Calculated properties

Calculations on HfZrNi4Si4 (Cmmm) with DFT-PBEsol yield a mean distance from Hf to its 16 nearest neighbours of 2.956 Å.